According to DFT-PBEsol, the (010) surface of CoPt6Ni5 (space group Cmmm) (17.1 Å film) has a mean distance to the nearest neighbour of 2.575 Å, a distance between the film's outermost nuclei of 15.11 Å and a shortest distance between two atoms of 2.526 Å. At the r2SCAN+rVV10 level, C8H2Cu2O6 (space group R-3) shows an energy above hull of 236 meV/atom, a cohesive energy of 5.61 eV/atom and a density of 1.34 g/cm³. At the r2SCAN+U level, monoclinic SrMo₃O₁₄P₂ (space group P2₁/m, No. 11) (at T = 300 K) shows an isochoric heat capacity of 2.16 MJ/(m³ K). At the r2SCAN+rVV10 level, (La₂O₃)₀.₄₅(Bi₂O₃)₀.₃₅₁(HfO₂)₀.₁₉₈ glass (remark: a learned potential made the glass) shows a harmonic heat capacity (500 K) of 0.305 J/(g K) and a harmonic heat capacity (600 K) of 0.311 J/(g K). According to DFT (r2SCAN), orthorhombic Ag₂GeO₃ (space group P2₁2₁2₁, No. 19) has an electronic permittivity by r2SCAN of 5.36. At the rev-vdW-DF2 level, TaAlRu3 (space group Cmcm) (remark: doubtful: it includes the strain energy of another functional's geometry) shows a formation energy of -0.39 eV per atom. According to DFT (r2SCAN), tetragonal Zn₄RhBa₂ (space group I4/mmm, No. 139) has a bulk modulus of 38 GPa. At the DFT (r2SCAN) level, tetragonal Ga₆HfSc (space group P4/mmm, No. 123) shows a states at Fermi level with spin-orbit coupling of 0.26 per eV per atom. According to DFT (r2SCAN), triclinic Cu₄TeSeS₆ (space group P1, No. 1) has a median energy of the optical transitions of 2.928 eV. At the DFT (r2SCAN) level, tetragonal Sn₄PtPd₃La₂ (space group P4̄m2, No. 115) shows a states at the Fermi level of 0.54 per eV per atom. At the DFT (r2SCAN) level, a neutral vacancy on the oxygen sublattice (next to 5 Ba and 1 La) in monoclinic LaBa₃O₄ (space group C2/m, No. 12) (32-site supercell) shows a density of states within about 0.4 eV of the Fermi level of 0.327 states/eV per atom. According to DFT (r2SCAN), tetragonal Pt₂NiCo (space group P4/mmm, No. 123) has a resistivity times mean free path along worst axis of 9.24 ×10⁻¹⁶ Ω m² and a spin polarisation of current of 40 %. At the DFT (r2SCAN) level, monoclinic CdMgO₂ (space group Cm, No. 8) (at T = 600 K) shows a median free path (heat carriers) of 21 nm, a median speed (heat carriers) of 2.9 km/s and a median lifetime (heat carriers) of 9.3 ps. According to DFT (r2SCAN), monoclinic Pd₂Ni₂Ti₂ZrAs₄ (space group Pm, No. 6) (remark: metallic, and in good metals electrons carry most of the heat) has a bulk over shear modulus of 2.23, a longitudinal sound speed of 5.44 km/s, a transverse sound speed of 2.88 km/s, a mean sound speed of 3.22 km/s, a Debye temperature of 380 K and a minimum lattice thermal conductivity of 0.98 W/(m K). According to r2SCAN+U, monoclinic SnCrLaCaO₆ (space group Pc, No. 7) has an electron mass (along b) of 1.1 m_e, an electron mass (at 9° from the normal to the ab plane) of 1.1 m_e and an electron mass (at 9° from a) of 1.2 m_e. At the DFT (r2SCAN) level, V_Se-mediated Cl_Se diffusion in hexagonal WSe₂ (space group P6₃/mmc, No. 194) (bulk 2H, charge state +1) shows a migration barrier (within the (0 0 1) plane) of 3.14 eV, a top of the highest hop in which the guest moves of 2.72 eV and a upper bound on the migration barrier (in all three dimensions) of 4.81 eV.